DFT results

Calculations on Al at the Zn position (Al_Zn) in ZnTi(BO3)2 (P2_1/c, No. 14) (under the most favorable growth conditions for the defect) with r²SCAN with HSE06 band edges (remark: further charges may be stable) yield a defect formation energy E^f for a mid-gap Fermi level of -1.28 eV. Calculations on L12 Fe3Pt (Pm-3m) (-2.4% biaxial strain in the (110) plane) with r2SCAN meta-GGA (remark: without LO-TO splitting) yield a highest optical phonon frequency at Γ of 292 cm-1. With r2SCAN meta-GGA, we obtain for the (10-1) surface of Ca4GaNbO8 (P21/c) (ending in NbO2 over Ca) an outward shift δz of outer Nb atoms with respect to mid-slab of -0.05 Å and an outward shift δz of outer O atoms with respect to mid-slab of 0.56 Å. Calculations on V2Ni (P-3m1, No. 164) with r2SCAN meta-GGA yield a V/N of 12.2 Å³ per atom.